Computed values

According to r2SCAN+rVV10, Mg4Pd3CuGeSb3 in R3m has a volume of the unit cell (hexagonal axes) of 708.8 Å³, a number of atoms in the cell of 36 and a volume per atom of 19.69 Å³.
At the DFT-PBE level, cubic boron phosphide shows a volume of the unit cell of 93.98 Å³ and a number of atoms in the cell of 8.
At the r2SCAN+U level, CsF7MnZr in Cmcm shows a volume of the unit cell (40 atoms) of 632.0 Å³.
According to DFT-HSE06, MoAl in P4/nmm has a volume of the unit cell of 60.41 Å³ and a number of atoms in the cell of 4.
At the DFT-PBEsol level, AlNbO4 (aluminum niobate) in P-4m2 shows a volume of the unit cell (Z = 1) of 58.42 Å³.
At the DFT-PBEsol level, BrI5Rb2Si in I4mm shows a volume of the unit cell (Z = 2) of 678.0 Å³.
At the DFT-r2SCAN level, KLu2TaO6 in C2/m shows a volume of the unit cell of 537.6 Å³, a number of atoms in the cell of 40 and a volume per atom of 13.44 Å³.
At the DFT-PBEsol level, AsBePRb4 in P1 shows a volume of the unit cell of 757.9 Å³, a number of atoms in the cell of 21 and a volume per atom of 36.09 Å³.
According to DFT-PBE, NbO8Ti3 in P2/m has a volume of the unit cell (Z = 1) of 132.3 Å³.
At the SevenNet-0 (machine-learned potential) level, HfAg8 in I4/mmm shows a volume of the unit cell of 329.1 Å³ and a number of atoms in the cell of 18.
At the DFT-PBEsol level, Cs2TaBr6 in P-3m1 shows a volume of the unit cell of 300.9 Å³ and a number of formula units Z of 1.
According to r2SCAN+rVV10, Ag33Cl2Rb4 in P-3 has a volume of the unit cell (Z = 1) of 883.0 Å³.
According to DFT-r2SCAN, cubic barium titanate has a volume of the unit cell (5 atoms) of 64.36 Å³.
According to DFT-r2SCAN, CsF6GeK in P312 has a volume of the unit cell of 190.2 Å³ and a number of formula units Z of 1.
According to PET-OMat-S (machine-learned potential), Mo2Ta2W in I4mm has a volume of the unit cell of 167.1 Å³, a number of formula units Z of 2 and a volume per atom of 16.71 Å³.
According to DFT-r2SCAN, La2Th2TiN5 in Immm has a volume of the unit cell of 330.2 Å³ and a number of formula units Z of 2.